| formula | symmetry | system | functional | chemical isomer shift of neptunium with respect to NpAl2 [mm/s] |
|---|---|---|---|---|
| K2Cu2NpTe4 | C2/m | 237Np Mössbauer spectrum | r2SCAN+rVV10 | 8 |